PtAlSn [F-43m] | PBEsol | bulk modulus K 126 GPa
Zr2IrGa3 [P6_3/mmc] | r2SCAN | bulk modulus K 154 GPa
CaLaRh2N2 [P-4m2] | r2SCAN | bulk modulus K 124 GPa
RbAu2Sb2 [C2/m] | r2SCAN+rVV10 | bulk modulus K 56 GPa
Tm2Au2In [P4/mbm] | r2SCAN | bulk modulus K 96 GPa
NbSb3O8 [Pc] | r2SCAN | bulk modulus K 91 GPa
Hf2SeS [Imma] | BEEF-vdW | bulk modulus K 66 GPa
Rh8CuNi [P4/mmm], superlattice with a 1 + 1 repeat | MACE-MPA-0 (machine-learned potential) | bulk modulus K 240 GPa
Sr5SnS6 [C2/m] | PET-MAD-S 1.6 (machine-learned potential) | bulk modulus K 53 GPa
Zr3Ag4 [I4/mmm] | r2SCAN | bulk modulus K 118 GPa
Li3AgPb2Te4 [P3m1] | r2SCAN+rVV10 | bulk modulus K 39 GPa
RbBi3S5 [Pnma] | r2SCAN+rVV10 | bulk modulus K 36 GPa
MgNiRuSn [F-43m] | r2SCAN | bulk modulus K 153 GPa
BaSnHf2O6 [Fm-3m] | SevenNet-l3i5 (machine-learned potential) | bulk modulus K 160 GPa
PtTeSe [P3m1] | r2SCAN+rVV10 | bulk modulus K 59 GPa
fluorite EuF2 | PET-OMat, Reuss's bound at 300 K, on a structure that the potential relaxed and DFT didn't | bulk modulus K 64 GPa [experiment: bulk modulus = 64.4 GPa (fluorite, single crystal, 300 K, adiabatic, from single-crystal constants, ultrasonic pulse)]
CaSnS3 [R-3] | r2SCAN | bulk modulus K 63 GPa
Pd3InSnSe2 [R-3m] | PBEsol | bulk modulus K 81 GPa
HfAu4Al3 [P4/mmm] | PBEsol | bulk modulus K 145 GPa
Al2GeO4F2 [Pnma] | r2SCAN | bulk modulus K 145 GPa
Lu8Hf3Se18 [Cm] | r2SCAN+D4 | bulk modulus K 39 GPa
Pd3In [Pm-3m] | PET-MAD-S 1.6 (machine-learned potential) | bulk modulus K 137 GPa
ordered SrAu2Ge1.5Si0.5 [P-4m2] | r2SCAN | bulk modulus K 82 GPa
BaPd2Ge2 [Cmcm] | r2SCAN | bulk modulus K 56 GPa
Cu4AuGa2 [Immm] | r2SCAN | bulk modulus K 131 GPa
K2Ag4S3 [C2/m] | r2SCAN | bulk modulus K 38 GPa
Mg2GaCr3S8 [R-3m] | r2SCAN | bulk modulus K 86 GPa
PrMg2Rh [Cmcm] | r2SCAN | bulk modulus K 62 GPa
Y4Be4(BO4)[B3O8(OH)2](OH)6 [P1] | r2SCAN+rVV10 | bulk modulus K 144 GPa
FeRh2In [P4/mmm] | PBEsol | bulk modulus K 196 GPa
Ti2RuPdSb2 [I-42d] | r2SCAN | bulk modulus K 145 GPa
InV3O9 [P2_1/m] | r2SCAN+U | bulk modulus K 100 GPa